DFT results

B2F7Rb (C2) | DFT-r2SCAN | electronic permittivity: 1.72
chalcopyrite AlCuS2 | DFT-PBEsol | electronic permittivity: 6.91 | lowest optical vibration at Γ: 81 cm⁻¹ | highest vibration at Γ, with the longitudinal shift: 479 cm⁻¹ | mean frequency of the polar vibrations: 331 cm⁻¹
Cl2NbO (C2) | DFT-r2SCAN | electronic permittivity: 4.85
Ac3Na3S4Se2 (P-3m1) | DFT-r2SCAN | electronic permittivity: 4.65 | lowest optical vibration: 25 cm⁻¹ | highest vibration at Γ, with the longitudinal shift: 259 cm⁻¹ | frequency of Na in step with its own copies: 132 cm⁻¹
defect chalcopyrite Ga2HgSe4 | DFT-r2SCAN | electronic permittivity: 7.62
F6LiTl2Y (Fm-3m) | DFT-r2SCAN | electronic permittivity: 3.05
AcO3Sc (R3m) | DFT-r2SCAN | electronic permittivity: 4.02
NaAsS2 (C2/c) | DFT-r2SCAN | electronic permittivity: 6.73
TlPt2S3 (P-3m1) | DFT-r2SCAN | electronic permittivity: 12.23 | lowest optical vibration at Γ: 44 cm⁻¹ | highest vibration at Γ, with the longitudinal shift: 352 cm⁻¹
IOSc (P21/c) | DFT-r2SCAN | electronic permittivity: 4.41 | lowest optical vibration at Γ: 15 cm⁻¹ | highest vibration at Γ, with the longitudinal shift: 591 cm⁻¹ | birefringence within the layers: 0.161
Ba2CuIO2 (Pmmn) | DFT-r2SCAN | electronic permittivity: 3.69
AgS2Y (I41md) | DFT-r2SCAN | electronic permittivity: 6.85 | lowest optical vibration: 7 cm⁻¹ | top vibration frequency: 344 cm⁻¹
hieratite (F6K2Si) | DFT-r2SCAN | electronic permittivity: 1.86 | lowest optical vibration: 69 cm⁻¹ | highest vibration at Γ, with the longitudinal shift: 807 cm⁻¹ | polar coupling factor 1/ε∞ − 1/ε0: 0.335
BeF3Li (R3c) | DFT-r2SCAN | electronic permittivity: 1.66
BaCsF3 (Cmcm) | DFT-r2SCAN | electronic permittivity: 2.20 | lowest optical vibration: 21 cm⁻¹ | top vibration frequency: 345 cm⁻¹
Ba3O6W (P21/c) | DFT-HSE06 | electronic permittivity: 3.96 | lowest optical vibration at Γ: 57 cm⁻¹ | highest vibration at Γ, with the longitudinal shift: 803 cm⁻¹
AsO3Sb (Cc) | DFT-r2SCAN | electronic permittivity: 4.07
AlNa3P2 (Ibam) | DFT-r2SCAN | electronic permittivity: 5.69 | lowest optical vibration: 68 cm⁻¹ | highest vibration at Γ, with the longitudinal shift: 420 cm⁻¹ | frequency of Na in step with its own copies: 162 cm⁻¹
La2O6S (C2/c) | DFT-r2SCAN | electronic permittivity: 3.58 | lowest optical vibration at Γ: 85 cm⁻¹ | highest vibration at Γ, with the longitudinal shift: 1206 cm⁻¹
AgScP2S6 (P-31c) | DFT-r2SCAN | electronic permittivity: 6.14
Br4ClO3Y (Pc) | DFT-r2SCAN | electronic permittivity: 4.41
HgS3Sb (P-1) | DFT-r2SCAN | electronic permittivity: 9.34
LiBr3·2H2O (P1) | DFT-r2SCAN | electronic permittivity: 3.13
Sr(ClO2)2 (C2/m) | DFT-r2SCAN | electronic permittivity: 3.13
CuLiS3Zr (Cm) | DFT-r2SCAN | electronic permittivity: 8.91
KZnAs (P63/mmc) | DFT-r2SCAN | electronic permittivity: 8.27
Al2O8PV (P1) | DFT-PBEsol | electronic permittivity: 2.65 | lowest optical vibration at Γ: 58 cm⁻¹ | highest vibration at Γ, with the longitudinal shift: 1211 cm⁻¹
O6RbTe2Y (Pnma) | DFT-r2SCAN | electronic permittivity: 3.32 | lowest optical vibration at Γ: 33 cm⁻¹ | highest vibration at Γ, with the longitudinal shift: 821 cm⁻¹
F6Na2Sn (P42/mnm) | DFT-r2SCAN | electronic permittivity: 1.91
AlF5K2 (P4/mmm) | DFT-r2SCAN | electronic permittivity: 1.81 | lowest optical vibration at Γ: 99 cm⁻¹ | highest vibration at Γ, with the longitudinal shift: 702 cm⁻¹ | total width of the hyperbolic ranges: 261 cm⁻¹ | lowest polar vibration: 99 cm⁻¹
F6Na3Tl (R3) | DFT-r2SCAN | electronic permittivity: 2.09 | lowest optical vibration at Γ: 125 cm⁻¹ | highest vibration at Γ, with the longitudinal shift: 462 cm⁻¹
F7K3Si (P4/mbm) | DFT-r2SCAN | electronic permittivity: 1.95